DFT results

PET-MAD-S 1.6+D3(BJ) (machine-learned potential) predicts that RbKO2 in C2/c (+0.75% uniaxial strain along [001]) has an energy relative to the unstrained structure of 0.094 meV atom⁻¹ and a uniaxial tensile stress (negative in compression) of 0.192 GPa.
PET-OMat-S (machine-learned potential) predicts that PdPt4Ni3 in I4/mmm (+0.5% biaxial strain in the (110) plane) has an energy relative to the unstrained structure of 0.716 meV atom⁻¹ and a mean in-plane stress σ∥ (positive = tensile) of 1.629 GPa.
DFT-PBEsol gives In2AlN3 in P-3m1, no. 164 (-1.6% biaxial strain in the (0001) plane) an energy relative to the unstrained structure of 8.856 meV atom⁻¹ and a mean in-plane stress σ∥ (positive = tensile) of -7.849 GPa.
DFT (LDA) gives CaO2 in Immm (-2.25% biaxial strain in the (100) plane, other dimensions held) an energy relative to the unstrained structure of 10.04 meV atom⁻¹ and a mean in-plane stress σ∥ (positive = tensile) of -6.282 GPa.
DFT-PBEsol predicts that orthorhombic Bi2Se3 (-1.5% biaxial strain in the (001) plane) has an energy relative to the unstrained structure of 2.562 meV atom⁻¹ and a mean in-plane stress σ∥ (positive = tensile) of -0.999 GPa.
DFT-r2SCAN gives Rh5Pt4 in I4/mmm, no. 139 (+1.5% uniaxial strain along [110], other dimensions held) (remark: doubtful) an energy relative to the unstrained structure of 3.898 meV atom⁻¹.
DFT-PBEsol predicts that BaSr5Si2O10 in Fmm2, no. 42 (-1.2% biaxial strain in the (001) plane) has an energy relative to the unstrained structure of 2.169 meV atom⁻¹ and a mean in-plane stress σ∥ (positive = tensile) of -2.033 GPa.
PET-OMat-S (machine-learned potential) predicts that HFeOSe in Pm, no. 6 (-2% biaxial strain in the (010) plane) (remark: doubtful: it relaxed to a cell whose proportions differ from the given one's by over 8%) has an energy relative to the unstrained structure of 1.840 meV atom⁻¹ and a mean in-plane stress σ∥ (positive = tensile) of -0.994 GPa.